Computed values

CaIn (Pm-3m, #221) by GGA-PBE -> unit-cell volume 58.66 Å³, number of atoms in the cell 2
AlO<sub>6</sub>SbSr<sub>2</sub> (I4/m, #87) by HSE -> volume of the unit cell (20 atoms) 233.6 Å³
Al<sub>5</sub>N<sub>6</sub>Sc (P31m, #157) by GGA-PBEsol -> unit cell volume 131.9 Å³, number of atoms in the cell 12
CsHg<sub>2</sub>I<sub>6</sub>Na (R-3, #148) by r²SCAN+rVV10 -> unit-cell volume (hexagonal axes) 1479 Å³, number of formula units Z 3, volume per atom 49.29 Å³
AgCaI<sub>3</sub> (R-3c, #167) by r²SCAN+rVV10 -> cell volume (hexagonal axes, Z = 6) 1128 Å³, volume per atom 37.59 Å³
MnPdS<sub>2</sub> (R-3m, #166) by r²SCAN -> unit cell volume (hexagonal axes) 212.2 Å³, number of atoms in the cell 12
Pb<sub>5</sub>Se<sub>4</sub>Te (P3m1, #156) by PET-OMat-S (machine-learned potential) -> volume of the conventional unit cell 771.0 Å³, number of atoms in the cell 20, volume per atom 38.55 Å³
Y2Ag2TeS3 (Cm) by PET-OMat-S (machine-learned potential) -> cell volume V 381.5 Å³, number of atoms in the cell 16
F<sub>6</sub>InMoZn (P312, #149) by HSE -> unit-cell volume 159.1 Å³, number of atoms in the cell 9
Ti2WVO8 (Cmmm) by r²SCAN+rVV10 (remark: not the ground state) -> volume of the conventional unit cell 254.1 Å³, number of atoms in the cell 24
Sr3VBiO8 (R3m) by AM05 -> cell volume V (hexagonal axes, 39 atoms) 609.6 Å³
LiS<sub>5</sub>Se<sub>3</sub> (P1, #1) by BEEF-vdW (remark: doubtful: this method may have relaxed the cell to another structure than the given one) -> unit-cell volume (9 atoms) 226.1 Å³
Mg<sub>5</sub>O<sub>6</sub>Zn (Cmmm, #65) by SevenNet-0 (machine-learned potential) -> conventional cell volume (24 atoms) 233.5 Å³
As<sub>4</sub>Cd<sub>2</sub>Si (Pnma, #62) by r²SCAN -> unit cell volume (28 atoms) 678.2 Å³
Hg<sub>4</sub>PbS<sub>3</sub>Se<sub>2</sub> (Imm2, #44) by GGA-PBEsol -> unit cell volume (20 atoms) 568.1 Å³
SSeW (P-3m1, #164) by PET-OMat-S+D3(BJ) (machine-learned potential) -> unit cell volume (Z = 2) 112.8 Å³
Au<sub>2</sub>Cu<sub>3</sub> (C2/m, #12) by r²SCAN -> unit cell volume (Z = 2) 140.7 Å³
Ba<sub>2</sub>O<sub>3</sub>Ru (Immm, #71) by r²SCAN -> unit cell volume (12 atoms) 211.0 Å³
GePt<sub>10</sub>Sc<sub>2</sub>Si (I4/mmm, #139) by PET-OMat-S (machine-learned potential) -> volume of the unit cell (28 atoms) 454.7 Å³
AlIr<sub>2</sub>Zn (Fm-3m, #225) by DFT-LDA -> conventional cell volume 210.8 Å³, number of formula units Z 4
La<sub>8</sub>O<sub>32</sub>PtTa<sub>6</sub>U (P1, #1) by r²SCAN -> volume of the conventional unit cell 667.7 Å³, number of formula units Z 1
Ca<sub>4</sub>NbO<sub>4</sub> (I4/mmm, #139) by r²SCAN -> unit cell volume 778.1 Å³, number of formula units Z 6, volume per atom 14.41 Å³
Al3Ni2 (R-3m) by GGA-PBEsol -> unit cell volume (hexagonal axes, 15 atoms) 194.6 Å³
As<sub>2</sub>In<sub>6</sub>P<sub>3</sub>Sb (P31m, #157) by MACE-MPA-0+D3(BJ) (machine-learned potential) -> cell volume (12 atoms) 336.6 Å³
In4AlGaP2Sb4 (P1) by r²SCAN -> cell volume V 356.2 Å³, number of atoms in the cell 12
4H-S<sub>2</sub>Sn (P6<sub>3</sub>mc, #186) by CHGNet 0.3.0+D3(BJ) (machine-learned potential) -> volume of the unit cell (Z = 2) 134.8 Å³
MoTeSe (Cm) by r²SCAN+rVV10 -> cell volume 279.5 Å³, number of formula units Z 4, volume per atom 23.29 Å³
F<sub>3</sub>Ga<sub>4</sub>N<sub>3</sub> (C2, #5) by PET-MAD-S 1.6 (machine-learned potential) -> volume of the unit cell 214.8 Å³, number of atoms in the cell 20, volume per atom 10.74 Å³
Al3GaAs4 (P-43m) by GFN1-xTB (tight binding) -> unit cell volume 177.9 Å³, number of formula units Z 1
AuCuSe<sub>4</sub>SnZn (I-4, #82) by r²SCAN+rVV10 -> cell volume (16 atoms) 385.6 Å³
sodium bromate (#198) by vdW-DF-cx -> cell volume (20 atoms) 303.8 Å³, volume per atom 15.19 Å³
CdO<sub>2</sub>Sn (P4/nmm, #129) by rev-vdW-DF2 -> conventional cell volume (8 atoms) 131.6 Å³, volume per atom 16.45 Å³